Computed values

DFT-r2SCAN gives C1 Co2 Hf1 Si1 (Cmcm, orthorhombic) a conventional cell volume of 236.6 Å³ and a number of atoms in the cell of 20.

DFT-r2SCAN predicts that Sb1 Ta1 Ti2 (P4/mmm, tetragonal) has a conventional cell volume (4 atoms) of 72.07 Å³.

HSE06+D3(BJ) gives Pt3 S2 Se3 Te1 (P3m1, trigonal) (remark: doubtful: it relaxed to a cell whose proportions differ from the given one's by over 8%) a conventional cell volume (Z = 1) of 169.6 Å³.

MACE-MPA-0+D3(BJ) (machine-learned potential) predicts that Mo1 S2 Se6 W3 (Pm, monoclinic) has a conventional cell volume of 240.6 Å³, a number of formula units Z of 1 and a volume per atom of 20.05 Å³.

DFT-PBEsol gives Ir1 Mg1 Nb1 Zn1 (F-43m, cubic) a conventional cell volume (Z = 4) of 246.4 Å³ and a volume per atom of 15.40 Å³.

DFT-PBEsol gives Co2Pt2Ni (Imm2) a conventional cell volume of 124.8 Å³ and a number of atoms in the cell of 10.

DFT-r2SCAN predicts that Al1 Sn1 Zr2 (I4/mmm, tetragonal) has a conventional cell volume of 164.9 Å³ and a number of atoms in the cell of 8.

optB88-vdW predicts that InGaS2 (R3m) has a conventional cell volume (hexagonal axes) of 300.6 Å³, a number of formula units Z of 3 and a volume per atom of 25.05 Å³.